DFT results

Formula; Symmetry; Functional; Lattice constant a [Å]; Lattice constant c [Å]; Density [g/cm³]; Mean distance to the nearest neighbour [Å]
tetragonal Pd₂AgSb; P4/mmm; r2SCAN meta-GGA; 4.631; 3.220; 10.64; 2.820